At the r2SCAN+U level, betaII-lithium iron silicate (T = 600 K) shows a frequency below which heat is carried (50%) of 71 cm-1 and a frequency below which heat is carried (90%) of 207 cm-1.

According to AM05, PtRuO₄ (Cmmm, No. 65) ((001) biaxial strain, ε = -1.2%) has a volume of 10.4 Å³/atom.

According to r2SCAN+rVV10, a film of NbP (103) on MgTiO₃ (101̄4) has a shortest distance across of 2.07 Å and an interface dipole of 0.86 eV.

At the DFT (r2SCAN) level, K2PaF7 (C2/c) shows a hole mass (at 7° from the normal to the ab plane) of 7.2 m_e, a hole mass (at 7° from a) of 29 m_e and a hole mass (along b) of 33 m_e.